Computed values

HfPdGe (space group F-43m, #216), (100)-oriented surface; DFT-r2SCAN; work function 3.78 eV
HfMo2 (space group Fd-3m), (311) surface, ending in Hf over 3 Mo; DFT-r2SCAN; work function 3.96 eV
Fe2CuGe2 (space group Pmma), (012) surface; DFT-r2SCAN; work function 4.65 eV
LuCuIn (space group P-62m, #189), (0001)-oriented surface, terminated by Lu3Cu over Cu2In3; DFT-r2SCAN; work function 3.37 eV